Simulation summary

DFT (r2SCAN) run on LaSc3Ag2 (space group P4/mmm, tetragonal) finished: absorption cross section per unit volume of a small sphere in water from 400 to 700 nm = 23 μm²/μm³, absorption cross section per unit volume of a small sphere in water from 700 to 1350 nm = 6.0 μm²/μm³
r²SCAN+rVV10 run on Ta4BTe8 (space group Pbam) finished: absorption cross section per unit volume of a small sphere in water from 400 to 700 nm = 11 μm²/μm³, absorption cross section per unit volume of a small sphere in water from 700 to 1350 nm = 5.2 μm²/μm³
DFT (r2SCAN) run on VGaAl (space group Cmmm) finished: absorption cross section per unit volume of a small sphere in water from 400 to 700 nm = 10 μm²/μm³, absorption cross section per unit volume of a small sphere in water from 700 to 1350 nm = 5.2 μm²/μm³
DFT (r2SCAN) run on V4MoMn5 (space group P4/mmm, tetragonal) finished: absorption cross section per unit volume of a small sphere in water from 400 to 700 nm = 9.7 μm²/μm³, absorption cross section per unit volume of a small sphere in water from 700 to 1350 nm = 5.7 μm²/μm³